Simulation summary

Al6N5P in No. 156 / r²SCAN / volume of the conventional unit cell (Z = 1) 140.5 Å³ / volume per atom 11.70 Å³
Sn5S2Se2Te in No. 160 / PET-OMat-S (machine-learned potential) / cell volume V (hexagonal axes) 832.3 Å³ / number of formula units Z 3 / volume per atom 27.74 Å³
La8Gd8Al16O47 in No. 6 / r²SCAN / unit cell volume 850.8 Å³ / number of atoms in the cell 79 / volume per atom 10.77 Å³
RuCo in No. 8 / GGA-PBEsol / conventional cell volume 141.0 Å³ / number of formula units Z 6 / volume per atom 11.75 Å³
Cr in Im-3m / GGA-PBE / volume of the conventional unit cell (2 atoms) 23.12 Å³
Ca2PN3 in Cmce / r²SCAN / unit cell volume 603.0 Å³ / number of atoms in the cell 48 / volume per atom 12.56 Å³
BaSnGe3O9 in No. 188 / r²SCAN / unit cell volume (Z = 2) 428.1 Å³
AgHgPS4 in I-4 / r2SCAN+rVV10 / cell volume 333.7 Å³ / number of atoms in the cell 14
Fe2Ir2Al in I4/mmm / r²SCAN / cell volume 132.2 Å³ / number of formula units Z 2 / volume per atom 13.22 Å³
Ga2SiO5 in Pnma / SevenNet-0 (machine-learned potential) / unit cell volume (32 atoms) 375.2 Å³
Rb2MnNiF6 in No. 160 / PBE+U / unit-cell volume (hexagonal axes, 60 atoms) 969.6 Å³
Li2ZnO2 in P42/nmc / r2SCANh / unit cell volume 95.10 Å³ / number of formula units Z 2